Calculated properties

Crystal & Space group & System & Theory & Remark & Result & experimental value \\
\hline
orthorhombic Ba$_{4}$AgInO & Cmcm, no. 63 & - & DFT-r2SCAN & - & E$_{hull}$ 98 meV per atom; cohesive energy 3.30 eV per atom; density of states at the Fermi level 0.79 per eV per atom; band-structure Sommerfeld coefficient γ$_{band}$ 13.02 mJ/(mol K²); density ρ 5.02 g cm⁻³ & - \\
tetragonal Ca$_{5}$Sn$_{3}$ & I4/mcm, no. 140 & - & DFT-r2SCAN & - & E$_{hull}$ 40 meV per atom; cohesive energy 3.25 eV per atom; density of states at the Fermi level 0.74 per eV per atom; band-structure Sommerfeld coefficient γ$_{band}$ 14.00 mJ/(mol K²); density ρ 3.76 g cm⁻³; ΔE$_{f}$ with SOC -0.725 eV per atom & - \\
monoclinic Tl$_{3}$Bi$_{2}$CrTe$_{6}$ & C2/m, no. 12 & - & r2SCAN+rVV10 & - & E$_{hull}$ 25 meV per atom; cohesive energy 2.93 eV per atom; density of states at the Fermi level 0.03 per eV per atom; band-structure Sommerfeld coefficient γ$_{band}$ 0.7 mJ/(mol K²); density ρ 7.85 g cm⁻³; ΔE$_{f}$ with SOC -0.283 eV per atom & - \\
cubic ScRuGa$_{3}$ & Pm-3m, no. 221 & - & DFT-r2SCAN & - & E$_{hull}$ 0.0 meV per atom; cohesive energy 4.38 eV per atom; density of states at the Fermi level 0.26 per eV per atom; band-structure Sommerfeld coefficient γ$_{band}$ 3.05 mJ/(mol K²); density ρ 7.37 g cm⁻³ & - \\
MnCrO3 & P-1 & - & r2SCAN+U & - & phonon entropy S$_{ph}$(50 K) 2.0 J/(mol K); phonon entropy S$_{ph}$(100 K) 11.5 J/(mol K); phonon entropy S$_{ph}$(200 K) 43.5 J/(mol K); phonon entropy S$_{ph}$(298 K) 75.5 J/(mol K); phonon entropy S$_{ph}$(600 K) 149.0 J/(mol K); phonon entropy S$_{ph}$(1000 K) 209.5 J/(mol K) & - \\
orthorhombic ScNbAs & Fmmm, no. 69 & - & PBEsol+DMFT & - & Sommerfeld coefficient 4.581 mJ/(mol K²) & - \\
Pr2Pd2Pb & P4/mbm & - & DFT-r2SCAN & 4f levels left out & E$_{hull}$ 0.0 meV per atom; density of states at the Fermi level 0.56 per eV per atom; band-structure Sommerfeld coefficient γ$_{band}$ 6.60 mJ/(mol K²); density ρ 9.45 g cm⁻³; ΔE$_{f}$ with SOC -0.846 eV per atom & - \\
rhombohedral TlHoSe$_{2}$ & R-3m, no. 166 & - & r2SCAN+rVV10 & - & phonon entropy S$_{ph}$(50 K) 38.4 J/(mol K); phonon entropy S$_{ph}$(100 K) 85.6 J/(mol K); phonon entropy S$_{ph}$(200 K) 147.6 J/(mol K); phonon entropy S$_{ph}$(298 K) 186.0 J/(mol K); phonon entropy S$_{ph}$(600 K) 254.8 J/(mol K); phonon entropy S$_{ph}$(1000 K) 305.6 J/(mol K) & - \\
amorphous Ni75B25 & - & - & DFT-r2SCAN & a learned potential made the glass & phonon entropy at 300 K 2.93 k_B per atom; vibrational zero-point energy 51.3 meV per atom & - \\
ReCo3 & P63/mmc & - & PBEsol+DMFT & - & Sommerfeld coefficient 15.684 mJ/(mol K²) & - \\
rhombohedral BaRhIr$_{2}$Ga$_{4}$ & R-3m, no. 166 & - & DFT-r2SCAN & - & E$_{hull}$ 69 meV per atom; cohesive energy 4.72 eV per atom; density of states at the Fermi level 0.39 per eV per atom; band-structure Sommerfeld coefficient γ$_{band}$ 7.36 mJ/(mol K²); density ρ 10.03 g cm⁻³; ΔE$_{f}$ with SOC -0.577 eV per atom & - \\
orthorhombic TmPtAl & Pnma, no. 62 & - & DFT-r2SCAN & 4f levels left out & E$_{hull}$ 0.0 meV per atom; density of states at the Fermi level 0.39 per eV per atom; band-structure Sommerfeld coefficient γ$_{band}$ 2.79 mJ/(mol K²); density ρ 11.44 g cm⁻³; ΔE$_{f}$ with SOC -1.277 eV per atom & - \\
orthorhombic EuCo$_{2}$Ga$_{3}$ & Cmcm, no. 63 & - & DFT-r2SCAN & - & E$_{hull}$ 3 meV per atom; cohesive energy 3.74 eV per atom; density of states at the Fermi level 0.63 per eV per atom; band-structure Sommerfeld coefficient γ$_{band}$ 8.94 mJ/(mol K²); density ρ 7.94 g cm⁻³ & - \\
Zr2Pd2Al & P4/mbm & - & DFT-r2SCAN & - & E$_{hull}$ 57 meV per atom; cohesive energy 5.33 eV per atom; density of states at the Fermi level 0.56 per eV per atom; band-structure Sommerfeld coefficient γ$_{band}$ 6.60 mJ/(mol K²); density ρ 7.56 g cm⁻³ & - \\
monoclinic HfCoZn$_{11}$ & C2/m, no. 12 & - & DFT-r2SCAN & - & E$_{hull}$ 21 meV per atom; cohesive energy 2.20 eV per atom; density of states at the Fermi level 0.33 per eV per atom; band-structure Sommerfeld coefficient γ$_{band}$ 10.0 mJ/(mol K²); density ρ 8.64 g cm⁻³; ΔE$_{f}$ with SOC -0.105 eV per atom & - \\
monoclinic YSc$_{5}$P$_{6}$ & C2/m, no. 12 & - & DFT-r2SCAN & - & E$_{hull}$ 17 meV per atom; cohesive energy 5.42 eV per atom; density of states at the Fermi level 0.10 per eV per atom; band-structure Sommerfeld coefficient γ$_{band}$ 2.9 mJ/(mol K²); density ρ 3.55 g cm⁻³ & - \\
rhombohedral Li$_{3}$Mn$_{3}$VS$_{8}$ & R-3m, no. 166 & - & DFT-r2SCAN & - & E$_{hull}$ 33 meV per atom; cohesive energy 3.96 eV per atom; density of states at the Fermi level 0.45 per eV per atom; band-structure Sommerfeld coefficient γ$_{band}$ 15.8 mJ/(mol K²); density ρ 3.20 g cm⁻³ & - \\
trigonal Ba$_{3}$MgPt$_{2}$O$_{9}$ & P-3m1, no. 164 & - & DFT-r2SCAN & - & phonon entropy S$_{ph}$(50 K) 28 J/(mol K); phonon entropy S$_{ph}$(100 K) 108 J/(mol K); phonon entropy S$_{ph}$(200 K) 256 J/(mol K); phonon entropy S$_{ph}$(298 K) 374 J/(mol K); phonon entropy S$_{ph}$(600 K) 609 J/(mol K); phonon entropy S$_{ph}$(1000 K) 795 J/(mol K) & - \\
orthorhombic ZrCoGe$_{2}$ & Pbam, no. 55 & double counting: fixed, bands: r2scan, kelvin: 600 & r2SCAN+DMFT at 600 K with a fixed double counting & - & magnetic-ion contribution to the states at the poorer edge of the DMFT gap (0 if there is no gap or a wide band sets it) 0.00 %; electronic heat capacity coefficient by DMFT 10.28 mJ/(mol K²) & - \\
orthorhombic Mn$_{2}$FeB$_{2}$ & Cmmm, no. 65 & - & DFT-r2SCAN & - & E$_{hull}$ 67 meV per atom; cohesive energy 5.01 eV per atom; density of states at the Fermi level 0.42 per eV per atom; band-structure Sommerfeld coefficient γ$_{band}$ 4.95 mJ/(mol K²); density ρ 6.86 g cm⁻³ & - \\
B2 LaAg & - & - & DFT-r2SCAN & - & E$_{hull}$ 8 meV per atom; cohesive energy 3.66 eV per atom; density of states at the Fermi level 0.75 per eV per atom; band-structure Sommerfeld coefficient γ$_{band}$ 3.52 mJ/(mol K²); density ρ 7.37 g cm⁻³ & Sommerfeld coefficient 9.9 mJ/(mol K²) \\
tetragonal La$_{2}$Ni$_{2}$Al & P4/mbm, no. 127 & - & DFT-r2SCAN & - & E$_{hull}$ 73 meV per atom; cohesive energy 4.50 eV per atom; density of states at the Fermi level 0.70 per eV per atom; band-structure Sommerfeld coefficient γ$_{band}$ 8.25 mJ/(mol K²); density ρ 6.58 g cm⁻³ & - \\
monoclinic Ba$_{6}$PdS$_{5}$ & C2/m, no. 12 & - & r2SCAN+rVV10 & - & phonon entropy S$_{ph}$(50 K) 78 J/(mol K); phonon entropy S$_{ph}$(100 K) 206 J/(mol K); phonon entropy S$_{ph}$(200 K) 385 J/(mol K); phonon entropy S$_{ph}$(298 K) 498 J/(mol K); phonon entropy S$_{ph}$(600 K) 703 J/(mol K); phonon entropy S$_{ph}$(1000 K) 856 J/(mol K) & - \\
FeAl5 & P-62m & - & PBEsol+DMFT & - & Sommerfeld coefficient 9.684 mJ/(mol K²) & - \\